{"compound": "strontium lanthanum gallate (SrLaGaO4)", "space_group": "I4mm", "method": "r2SCAN meta-GGA", "rms displacement at 298 K (O, c) [Å]": 0.088, "rms displacement at 298 K (O, perpendicular to c) [Å]": 0.095}
{"compound": "mullite-type Al4Bi2O9", "method": "r2SCAN meta-GGA", "rms displacement at 298 K (O, a) [Å]": 0.078, "rms displacement at 298 K (O, b) [Å]": 0.075, "rms displacement at 298 K (O, c) [Å]": 0.080}
{"compound": "BaCaRu2O8", "space_group": "R-3", "method": "r2SCAN meta-GGA", "rms displacement at 298 K (O, c) [Å]": 0.145, "rms displacement at 298 K (O, perpendicular to c) [Å]": 0.139}
{"compound": "TiPr2O5", "space_group": "Pnma", "method": "r2SCAN meta-GGA", "rms displacement at 298 K (O, a) [Å]": 0.085, "rms displacement at 298 K (O, b) [Å]": 0.075, "rms displacement at 298 K (O, c) [Å]": 0.091}
{"compound": "Ti5S8", "space_group": "C2/m", "method": "r2SCAN meta-GGA", "rms displacement at 298 K (Ti, a) [Å]": 0.081, "rms displacement at 298 K (Ti, b) [Å]": 0.087, "rms displacement at 298 K (Ti, c) [Å]": 0.084, "rms displacement at 298 K (S, a) [Å]": 0.080, "rms displacement at 298 K (S, b) [Å]": 0.078, "rms displacement at 298 K (S, c) [Å]": 0.079}
{"compound": "K2Cd(CO3)2", "space_group": "R-3m", "method": "r2SCAN meta-GGA", "rms displacement at 298 K (O, c) [Å]": 0.157, "rms displacement at 298 K (O, perpendicular to c) [Å]": 0.120}
{"compound": "C14 Co2Nb", "method": "r2SCAN meta-GGA", "rms displacement at 298 K (Nb, c) [Å]": 0.085, "rms displacement at 298 K (Nb, perpendicular to c) [Å]": 0.084, "rms displacement at 298 K (Co, c) [Å]": 0.070, "rms displacement at 298 K (Co, perpendicular to c) [Å]": 0.078}
{"compound": "Cd3PCl3", "space_group": "P-3m1", "method": "r2SCAN+rVV10", "rms displacement at 298 K (Cd, c) [Å]": 0.147, "rms displacement at 298 K (Cd, perpendicular to c) [Å]": 0.162, "rms displacement at 298 K (P, c) [Å]": 0.111, "rms displacement at 298 K (P, perpendicular to c) [Å]": 0.119, "rms displacement at 298 K (Cl, c) [Å]": 0.135, "rms displacement at 298 K (Cl, perpendicular to c) [Å]": 0.145}
{"compound": "C12H24INaO6", "space_group": "R-3", "method": "r2SCAN+rVV10", "rms displacement at 298 K (Na, c) [Å]": 0.129, "rms displacement at 298 K (Na, perpendicular to c) [Å]": 0.127, "rms displacement at 298 K (H, c) [Å]": 0.220, "rms displacement at 298 K (H, perpendicular to c) [Å]": 0.226, "rms displacement at 298 K (C, c) [Å]": 0.163, "rms displacement at 298 K (C, perpendicular to c) [Å]": 0.169}
{"compound": "TiLaSbO6", "space_group": "P312", "method": "r2SCAN meta-GGA", "rms displacement at 298 K (O, c) [Å]": 0.090, "rms displacement at 298 K (O, perpendicular to c) [Å]": 0.088}
{"compound": "HfSc2MnS6", "space_group": "R3", "method": "r2SCAN meta-GGA", "rms displacement at 298 K (Mn, c) [Å]": 0.112, "rms displacement at 298 K (Mn, perpendicular to c) [Å]": 0.106, "rms displacement at 298 K (Sc, c) [Å]": 0.089, "rms displacement at 298 K (Sc, perpendicular to c) [Å]": 0.090, "rms displacement at 298 K (Hf, c) [Å]": 0.082, "rms displacement at 298 K (Hf, perpendicular to c) [Å]": 0.085}
{"compound": "indium monosulfide (InS)", "space_group": "P6_3/mmc", "method": "r2SCAN+rVV10", "rms displacement at 298 K (In, c) [Å]": 0.131, "rms displacement at 298 K (In, perpendicular to c) [Å]": 0.110, "rms displacement at 298 K (S, c) [Å]": 0.125, "rms displacement at 298 K (S, perpendicular to c) [Å]": 0.108}
{"compound": "Al9Ni2Ba", "space_group": "P6/mmm", "method": "r2SCAN meta-GGA", "rms displacement at 298 K (Ba, c) [Å]": 0.085, "rms displacement at 298 K (Ba, perpendicular to c) [Å]": 0.114, "rms displacement at 298 K (Ni, c) [Å]": 0.072, "rms displacement at 298 K (Ni, perpendicular to c) [Å]": 0.069, "rms displacement at 298 K (Al, c) [Å]": 0.087, "rms displacement at 298 K (Al, perpendicular to c) [Å]": 0.093}
{"compound": "AgB3O5", "space_group": "Pna2_1", "method": "r2SCAN meta-GGA", "rms displacement at 298 K (Ag, a) [Å]": 0.109, "rms displacement at 298 K (Ag, b) [Å]": 0.089, "rms displacement at 298 K (Ag, c) [Å]": 0.124, "rms displacement at 298 K (B, a) [Å]": 0.068, "rms displacement at 298 K (B, b) [Å]": 0.065, "rms displacement at 298 K (B, c) [Å]": 0.075}
{"compound": "gallium phosphite (Ga2(HPO3)3)", "space_group": "P6_3/m", "method": "r2SCAN meta-GGA", "rms displacement at 298 K (O, c) [Å]": 0.097, "rms displacement at 298 K (O, perpendicular to c) [Å]": 0.118}
{"compound": "RbAlF4", "space_group": "Pmmn", "method": "r2SCAN meta-GGA", "rms displacement at 298 K (F, a) [Å]": 0.111, "rms displacement at 298 K (F, b) [Å]": 0.116, "rms displacement at 298 K (F, c) [Å]": 0.124}
{"compound": "PdK2BrCl3", "space_group": "Amm2", "method": "r2SCAN+rVV10", "rms displacement at 298 K (Br, a) [Å]": 0.177, "rms displacement at 298 K (Br, b) [Å]": 0.143, "rms displacement at 298 K (Br, c) [Å]": 0.139, "rms displacement at 298 K (Cl, a) [Å]": 0.175, "rms displacement at 298 K (Cl, b) [Å]": 0.137, "rms displacement at 298 K (Cl, c) [Å]": 0.144}
{"compound": "Ni3Sn-type lanthanum trialuminide", "method": "r2SCAN meta-GGA", "rms displacement at 298 K (La, c) [Å]": 0.076, "rms displacement at 298 K (La, perpendicular to c) [Å]": 0.077, "rms displacement at 298 K (Al, c) [Å]": 0.081, "rms displacement at 298 K (Al, perpendicular to c) [Å]": 0.095}
{"compound": "Al4Ga2O9", "space_group": "P-3c1", "method": "r2SCAN meta-GGA", "rms displacement at 298 K (Ga, c) [Å]": 0.057, "rms displacement at 298 K (Ga, perpendicular to c) [Å]": 0.054, "rms displacement at 298 K (Al, c) [Å]": 0.057, "rms displacement at 298 K (Al, perpendicular to c) [Å]": 0.055, "rms displacement at 298 K (O, c) [Å]": 0.062, "rms displacement at 298 K (O, perpendicular to c) [Å]": 0.058}
{"compound": "BaGeSe2", "space_group": "Pmc2_1", "method": "r2SCAN+rVV10", "rms displacement at 298 K (Ba, a) [Å]": 0.099, "rms displacement at 298 K (Ba, b) [Å]": 0.102, "rms displacement at 298 K (Ba, c) [Å]": 0.118, "rms displacement at 298 K (Ge, a) [Å]": 0.124, "rms displacement at 298 K (Ge, b) [Å]": 0.140, "rms displacement at 298 K (Ge, c) [Å]": 0.109}
{"compound": "Tb2OS2", "space_group": "P2_1/c", "method": "r2SCAN meta-GGA", "rms displacement at 298 K (Tb, a) [Å]": 0.076, "rms displacement at 298 K (Tb, b) [Å]": 0.074, "rms displacement at 298 K (Tb, c) [Å]": 0.075, "rms displacement at 298 K (O, a) [Å]": 0.078, "rms displacement at 298 K (O, b) [Å]": 0.077, "rms displacement at 298 K (O, c) [Å]": 0.079}
{"compound": "CrAlPtO6", "space_group": "P4_2nm", "method": "r2SCAN meta-GGA", "rms displacement at 298 K (O, c) [Å]": 0.058, "rms displacement at 298 K (O, perpendicular to c) [Å]": 0.067}
{"compound": "LiSr2Fe2N3", "space_group": "C2/c", "method": "r2SCAN meta-GGA", "rms displacement at 298 K (Li, a) [Å]": 0.116, "rms displacement at 298 K (Li, b) [Å]": 0.126, "rms displacement at 298 K (Li, c) [Å]": 0.107, "rms displacement at 298 K (Sr, a) [Å]": 0.087, "rms displacement at 298 K (Sr, b) [Å]": 0.080, "rms displacement at 298 K (Sr, c) [Å]": 0.086}
{"compound": "DySnGe", "space_group": "Cmcm", "method": "r2SCAN meta-GGA", "rms displacement at 298 K (Dy, a) [Å]": 0.078, "rms displacement at 298 K (Dy, b) [Å]": 0.079, "rms displacement at 298 K (Dy, c) [Å]": 0.081, "rms displacement at 298 K (Sn, a) [Å]": 0.081, "rms displacement at 298 K (Sn, b) [Å]": 0.109, "rms displacement at 298 K (Sn, c) [Å]": 0.085}